When monoclinic CsRh48Te8 (P2/m) is calculated with r²SCAN+rVV10, the Wulff-averaged surface energy is 0.43 J/m2, the percentage area of the main crystallographic form in the equilibrium habit is 85 %, the flatness of the crystal's equilibrium form is 9.8, the Wulff shape elongation is 1.01 and the sphericity of the Wulff shape is 0.44. When rhombohedral N2TiV (R-3m) is calculated with DFT (r2SCAN), the Wulff-averaged surface energy is 1.52 J/m2, the flatness of the crystal's equilibrium form is 1.02, the Wulff shape elongation is 1, the sphericity of the Wulff shape is 0.81 and the E_f of a 5 nm nanoparticle is -1.491 eV per atom. We ran DFT-PBEsol on tetragonal BiGa2Sb (I-42d) and found that its Wulff-averaged surface energy is 0.495 J/m2, its flatness of the crystal's equilibrium form is 1, its Wulff shape elongation is 1, its sphericity of the Wulff shape is 0.96 and its E_f of a 5 nm nanoparticle is 0.084 eV per atom. When Zn4Se3S (P-43m) is calculated with r²SCAN+rVV10, the Wulff-averaged surface energy is 0.58 J/m2, the percentage area of the main crystallographic form in the equilibrium habit is 99 %, the flatness of the crystal's equilibrium form is 1, the Wulff shape elongation is 1, the sphericity of the Wulff shape is 0.909 and the E_f of a 5 nm nanoparticle is -0.754 eV per atom. We ran r²SCAN+rVV10 on tetragonal Cu6GeZn (P4/mmm) and found that its Wulff-averaged surface energy is 1.608 J/m2, its flatness of the crystal's equilibrium form is 1, its Wulff shape elongation is 1, its sphericity of the Wulff shape is 0.94 and its E_f of a 5 nm nanoparticle is 0.122 eV per atom. When monoclinic Rh3Te4 (C2/m) is calculated with DFT (r2SCAN), the Wulff-averaged surface energy is 0.472 J/m2, the percentage area of the main crystallographic form in the equilibrium habit is 45 %, the flatness of the crystal's equilibrium form is 1.54, the Wulff shape elongation is 1.16, the sphericity of the Wulff shape is 0.84 and the E_f of a 5 nm nanoparticle is -0.335 eV per atom. When trigonal F2N4Y4Zr (P-3m1) is calculated with r²SCAN+rVV10, the Wulff-averaged surface energy is 0.64 J/m2, the percentage area of the main crystallographic form in the equilibrium habit is 69 %, the flatness of the crystal's equilibrium form is 4.44, the Wulff shape elongation is 1, the sphericity of the Wulff shape is 0.62 and the E_f of a 5 nm nanoparticle is -2.450 eV per atom. When trigonal Ag3As2Sr (P-3m1) is calculated with r²SCAN+rVV10 (remark: with most of the surface rearranged), the Wulff-averaged surface energy is 0.769 J/m2, the percentage area of the main crystallographic form in the equilibrium habit is 34 %, the flatness of the crystal's equilibrium form is 1.12, the Wulff shape elongation is 1, the sphericity of the Wulff shape is 0.94 and the E_f of a 5 nm nanoparticle is -0.248 eV per atom.